r2SCAN gives KEuPdO3 [C2/m] a rms displacement along one axis at 298 K (K) of 0.111 Å, a rms displacement along one axis at 298 K (Eu) of 0.076 Å, a rms displacement along one axis at 298 K (Pd) of 0.069 Å and a rms displacement along one axis at 298 K (O) of 0.097 Å.

r²SCAN+rVV10 predicts that a chemically disordered alloy of Cu$_{0.125}$Ag$_{0.875}$AlTe$_{2}$ [#122] has a volume of 29.8 Å³/atom.

r2SCAN predicts that Hf$_{2}$IrPt$_{5}$ [#55] has a states at the Fermi level of 0.41 per eV per atom.

r2SCAN predicts that Zn$_{4}$GaAl [#216] has a nearest neighbours (Zn–Zn) of 2.55 Å, a nearest neighbours (Zn–Al) of 2.99 Å and a nearest neighbours (Zn–Ga) of 2.99 Å.

HSE06 gives Co3S4 [Fd-3m] a calculated band gap of 1.58 eV.

r2SCAN predicts that CaRh$_{3}$ [#12] has a formation energy of -0.28 eV/atom.

PET-OMAD-S (machine-learned potential) predicts that Li$_{2}$TlAlSe$_{4}$ [#82] (ε$_{biax}$ = -1% in the (001) plane) has a volume of 24.6 Å³/atom.

PBEsol gives MgCdZn$_{2}$S$_{4}$ [#121] (-0.75% [110] uniaxial strain) (remark: without LO-TO splitting) a highest zone-center phonon frequency of 371 cm-1.